Computed values

WC run on Ba5SnS6 (C2/m) finished: unit cell volume (Z = 2) = 738.3 Å³, volume per atom = 30.76 Å³
MACE-MPA-0 (machine-learned potential) run on CdLi2Se2SiTe2 (Fmm2) finished: unit cell volume = 890.8 Å³, number of atoms in the cell = 32